[DFT-r2SCAN] ScAsS2 [#15]: volume of the conventional unit cell = 353.6 Å³, number of atoms in the cell = 16, volume per atom = 22.10 Å³
[rMS-RPBEl] TiTaMnPt [#216]: conventional cell volume (16 atoms) = 240.1 Å³
[rVV10] Ge4STeSe2 [#6]: volume of the conventional unit cell = 205.4 Å³, number of atoms in the cell = 8
[TM] MoCuNi2 [#139]: volume of the unit cell = 94.64 Å³, number of atoms in the cell = 8, volume per atom = 11.83 Å³
[PET-MAD-S 1.6 (machine-learned potential)] Nb4W3 [#69]: cell volume V = 481.6 Å³, number of atoms in the cell = 28
[MACE-MPA-0+D3(BJ) (machine-learned potential)] Mg3SSe2 [P3m1]: unit cell volume (Z = 1) = 149.5 Å³
[DFT-PBEsol] UHf3C4 [#129]: volume of the conventional unit cell = 204.5 Å³, number of formula units Z = 2, volume per atom = 12.78 Å³
[rev-vdW-DF2] HfZrS4 [P2/m]: unit cell volume = 130.9 Å³, number of atoms in the cell = 6, volume per atom = 21.81 Å³
[PET-MAD-S 1.6 (machine-learned potential)] In2Sn [#12]: conventional cell volume (12 atoms) = 319.0 Å³
[DFT-r2SCAN] Zr3Ga5 [#63]: volume of the conventional unit cell = 567.4 Å³, number of atoms in the cell = 32, volume per atom = 17.73 Å³
[BEEF-vdW] Sn4S5Te3 [P3m1] (remark: doubtful: it relaxed to a cell whose proportions differ from the given one's by over 8%): unit cell volume = 347.8 Å³, number of formula units Z = 1
[DFT-r2SCAN] K3InF6 [#225]: cell volume (Z = 4) = 744.0 Å³, volume per atom = 18.60 Å³